Calculated properties

When Cu2Ga2STe3 (C2) (+2% biaxial strain in the (001) plane) is calculated with r2SCAN, the lowest optical phonon at the zone centre (negative if imaginary) is 64.41 cm⁻¹.